Calculated properties

InAl3As4 [Amm2] | GGA-PBEsol | unit-cell volume: 386.2 Å³ | number of formula units Z: 2
BaPd₃S [Pm3̄m] | r²SCAN | unit cell volume: 105.1 Å³ | number of formula units Z: 1
NaCl-type NaI | r²SCAN | conventional cell volume (Z = 4): 266.8 Å³
BaYMnSe₄ [P1̄] | r²SCAN+rVV10 | cell volume V (Z = 2): 371.7 Å³
WPd₂ [Immm] | PET-OMAD-S (machine-learned potential) | cell volume V: 87.65 Å³ | number of formula units Z: 2
CrMoF6 [R-3] | r²SCAN+U+rVV10 | unit cell volume (hexagonal axes, 24 atoms): 296.2 Å³ | volume per atom: 12.34 Å³
KNaSn₂Br₆ [R3] | GGA-PBEsol | cell volume (hexagonal axes): 1029 Å³ | number of atoms in the cell: 30
Mn2CoPd3 [Cmmm] | SevenNet-l3i5 (machine-learned potential) | conventional cell volume: 173.5 Å³ | number of atoms in the cell: 12
GaO(NH₂) [Pmm2] | r²SCAN+rVV10 | unit cell volume: 42.45 Å³ | number of formula units Z: 1
Ag₆SnBi [Pmm2] | r²SCAN | unit cell volume: 157.6 Å³ | number of atoms in the cell: 8
Si₂CGe [Cm] | GGA-PBEsol | unit cell volume: 238.2 Å³ | number of formula units Z: 4
SrAgIrGe₂ [I4̄m2] | r²SCAN-L | unit cell volume: 204.3 Å³ | number of formula units Z: 2
Ce₂Ru₂In₃ [Pnma] | r²SCAN | volume of the conventional unit cell (28 atoms): 627.5 Å³
In₅Al₂P₂As₅ [R3m] | r²SCAN | cell volume (hexagonal axes): 1093 Å³ | number of formula units Z: 3
NaBa₂TcH₆ [Fm3̄m] | r²SCAN | volume of the unit cell (Z = 4): 544.4 Å³
YTiAl [P4/nmm] | HSE12s+SOC | unit-cell volume: 136.2 Å³ | number of atoms in the cell: 6